DFT results

r²SCAN+rVV10 gives triclinic C20H16N2O8 (#2) a ratio of bulk to shear moduli (K/G) of 2.30, a vl of 3.78 km/s, a transverse speed of sound of 1.98 km/s, a Debye-averaged speed of sound of 2.22 km/s, a Debye temperature θD of 313 K and a minimum lattice thermal conductivity of 0.97 W m⁻¹ K⁻¹.